First-principles data

| crystal | symmetry | functional | remark | result |
|---|---|---|---|---|
| Na3NbO4 | P2/c | r2SCAN | - | magnetic moment 0.00 μB per formula unit |
| ZrVNi2Ge4 | P4mm | r2SCAN | another spin order may be lower | net moment per formula unit 1.73 μB |
| NiMnSb2 | P-3m1 | PBE | not the ground state | net magnetic moment 2.87 μB per formula unit |
| MnSr2O3Cl | P4/nmm | HSE06 | - | magnetic moment 4.00 μB/formula unit |